First-principles data

Ba4TiSb4 (space group P4_2/nmc), V_Ba by HSE06 hybrid DFT (remark: further charges may be stable) -> (2+/1−) level relative to the valence band maximum 0.15 eV, (2+/1−) level's depth below the conduction band minimum 0.94 eV, (1−/2−) level relative to the valence band maximum 0.36 eV, (1−/2−) level's depth below the conduction band minimum 0.72 eV
Ba3NF3 (space group P2_1/m), V_Ba, site 2e at 0.22 0.25 0.92 by HSE06 hybrid DFT (remark: further charges may be stable) -> (1−/2−) level relative to the valence band maximum 0.57 eV, (1−/2−) level's depth below the conduction band minimum 1.71 eV
CdZn4S5 (space group P3m1), interstitial Zn by HSE06 hybrid DFT (remark: further charges may be stable) -> (2+/1+) level relative to the valence band maximum 1.64 eV, (2+/1+) level's depth below the conduction band minimum 0.93 eV, (1+/0) level relative to the valence band maximum 1.92 eV, (1+/0) level's depth below the conduction band minimum 0.64 eV
orthorhombic Cu2KNbSe4 (space group Ama2), Ho substituting for Cu, 4b (0.25, 0.39, 0.25) by HSE06 hybrid DFT (remark: 4f levels left out) -> (2+/1+) level relative to the valence band maximum 0.97 eV, (2+/1+) level's depth below the conduction band minimum 1.24 eV, (1+/0) level relative to the valence band maximum 1.52 eV, (1+/0) level's depth below the conduction band minimum 0.69 eV, (0/1−) level relative to the valence band maximum 2.04 eV, (0/1−) level's depth below the conduction band minimum 0.17 eV
LiSr2(CN2)Br3 (space group Fd-3m), Sr on Li's site by r²SCAN with HSE06 band edges (remark: further charges may be stable) -> (1+/0) level relative to the valence band maximum 4.48 eV, (1+/0) level's depth below the conduction band minimum 0.75 eV
xenotime YPO4 (space group I41/amd), interstitial O by HSE06 hybrid DFT -> (1+/0) level relative to the valence band maximum 0.95 eV, (1+/0) level's depth below the conduction band minimum 6.87 eV, (0/1−) level relative to the valence band maximum 3.95 eV, (0/1−) level's depth below the conduction band minimum 3.88 eV, (1−/2−) level relative to the valence band maximum 4.65 eV, (1−/2−) level's depth below the conduction band minimum 3.17 eV
Ag2HgI4 (space group P-42m), Hg_Ag by r²SCAN+rVV10 with HSE06 band edges (remark: further charges may be stable) -> (1+/1−) level relative to the valence band maximum 1.53 eV, (1+/1−) level's depth below the conduction band minimum 0.50 eV
baddeleyite (ZrO2), Ca_Zr–Ca_Zr complex by r2SCAN meta-GGA (remark: the host may rearrange around Ca_Zr–Ca_Zr(-2)) -> (2−/4−) level relative to the valence band maximum 1.20 eV